PBEsol gives BaSrBiF (P4/nmm) a cell volume of 253.5 Å³, a number of formula units Z of 2 and a volume per atom of 31.69 Å³.
PET-OMat-S+D3(BJ) (machine-learned potential) gives trigonal Cl2SSr2 (P-3m1) a cell volume of 142.6 Å³ and a number of formula units Z of 1.
LDA gives trigonal HfNi2As2 (hafnium nickel arsenide) (P-3m1) a cell volume of 75.97 Å³ and a number of formula units Z of 1.
PBEsol gives cubic TiS2 (Fd-3m) a cell volume (48 atoms) of 890.0 Å³ and a volume per atom of 18.54 Å³.
PBEsol gives rhombohedral YTlTe2 (yttrium thallium telluride) (R-3m) a cell volume (hexagonal axes) of 395.5 Å³ and a number of formula units Z of 3.
r2SCAN gives trigonal ZnRu2O6 (zinc ruthenium oxide) (P321) a cell volume (Z = 3) of 275.4 Å³.
HSE06 predicts that monoclinic Sr3CuRu2O9 (strontium copper ruthenium oxide) (C2/c) has a cell volume (Z = 4) of 727.2 Å³ and a volume per atom of 12.12 Å³.
MACE-MPA-0 (machine-learned potential) predicts that HgZn2In2O6 (R3m) has a cell volume (hexagonal axes) of 469.9 Å³, a number of atoms in the cell of 33 and a volume per atom of 14.24 Å³.
PBE+D3(BJ) predicts that monoclinic TeO3 (tellurium trioxide) (C2/m) has a cell volume (Z = 4) of 225.9 Å³ and a volume per atom of 14.12 Å³.
PBEsol gives monoclinic As3Lu6P2Sb (Cm) a cell volume of 535.7 Å³ and a number of atoms in the cell of 24.
r2SCAN predicts that orthorhombic BO4ScV (Pnma) has a cell volume (Z = 4) of 293.4 Å³ and a volume per atom of 10.48 Å³.
PBEsol gives tetragonal SnSb (tin antimonide) (I4mm) a cell volume of 117.1 Å³ and a number of atoms in the cell of 4.
r2SCAN predicts that alpha-lithium metaborate has a cell volume of 147.4 Å³ and a number of formula units Z of 4.
LDA gives monoclinic K4Sc14Se21 (potassium scandium selenide) (C2/m) a cell volume of 1860 Å³, a number of atoms in the cell of 78 and a volume per atom of 23.85 Å³.
r2SCAN+U+rVV10 predicts that rhombohedral GaMoO3 (gallium molybdenum oxide) (R32) has a cell volume (hexagonal axes) of 643.2 Å³ and a number of formula units Z of 12.
PET-OMat-S (machine-learned potential) predicts that trigonal Sc2AlN3 (scandium aluminum nitride) (P-3m1) has a cell volume of 63.01 Å³, a number of atoms in the cell of 6 and a volume per atom of 10.50 Å³.
MACE-MPA-0 (machine-learned potential) gives HfWVC3 (P-3m1) a cell volume (Z = 2) of 126.7 Å³.
LDA predicts that trigonal SSe7Sn3Zr (P3m1) has a cell volume of 286.7 Å³ and a number of formula units Z of 1.
MACE-MPA-0 (machine-learned potential) predicts that tetragonal Ca6O2SiSn (P4/mmm) has a cell volume of 224.2 Å³ and a number of atoms in the cell of 10.
PET-MAD-S 1.6 (machine-learned potential) predicts that Au4AgSn (Cmmm) has a cell volume of 226.1 Å³ and a number of formula units Z of 2.
HSE06 predicts that orthorhombic Ga2AlSb3 (gallium aluminum antimonide) (F222) has a cell volume (24 atoms) of 557.9 Å³.
r2SCAN predicts that tetragonal Co2Ge7Ni6SiY4 (I-42m) has a cell volume of 623.7 Å³, a number of atoms in the cell of 40 and a volume per atom of 15.59 Å³.
PBEsol+D3(BJ) gives Mg3Te2Se (Immm) a cell volume (12 atoms) of 274.2 Å³.
r2SCAN predicts that tetragonal NaFe4As2 (sodium iron arsenide) (P42/mnm) has a cell volume of 216.2 Å³ and a number of formula units Z of 2.
PET-OMat-S (machine-learned potential) gives monoclinic Ag4SeTe (Pc) a cell volume of 268.1 Å³ and a number of formula units Z of 2.
r2SCAN predicts that monoclinic intermetallic Li3Sn2 (P21/m) has a cell volume of 198.6 Å³ and a number of formula units Z of 2.
CHGNet 0.3.0 (machine-learned potential) predicts that AlN (aluminum nitride) has a cell volume (4 atoms) of 42.50 Å³.
PET-MAD-S 1.6 (machine-learned potential) predicts that C11b CuHf2 has a cell volume of 110.5 Å³ and a number of formula units Z of 2.
PET-OMat-S (machine-learned potential) predicts that tetragonal Ca2PtH4 (calcium platinum hydride) (I4/mmm) has a cell volume (14 atoms) of 173.7 Å³.
HSE06 predicts that rhombohedral Ag8In3Sb (silver indium antimonide) (R3m) has a cell volume (hexagonal axes, Z = 3) of 739.5 Å³ and a volume per atom of 20.54 Å³.
optB88-vdW predicts that trigonal Hf3S2Se2Te2 (P3m1) has a cell volume of 235.3 Å³ and a number of formula units Z of 1.
PBE+D3(BJ) gives hexagonal intermetallic La5In3 (P63/mcm) (remark: doubtful: it relaxed to a cell whose proportions differ from the given one's by over 8%) a cell volume of 522.5 Å³ and a number of formula units Z of 2.